PbCdTe2 (R3m) by DFT-LDA => volume of the unit cell (hexagonal axes, Z = 3) 460.7 Å³
CaLaPd5Sn2 (P4/mmm) by r2SCAN meta-GGA => volume of the unit cell (Z = 1) 188.1 Å³